r2SCAN predicts that SrNiBN [P4/nmm] has a volume of the conventional unit cell (Z = 2) of 105.2 Å³.
PBEsol gives Mo2N [P-3m1] a unit cell volume of 35.72 Å³, a number of atoms in the cell of 3 and a volume per atom of 11.91 Å³.
BEEF-vdW gives ordered YSi0.5Ge1.5 [C222_1, #20] a volume of the unit cell of 515.8 Å³ and a number of atoms in the cell of 24.
r2SCAN predicts that Eu3VO8H3 [P2_1/m, #11] has a unit cell volume (30 atoms) of 348.3 Å³.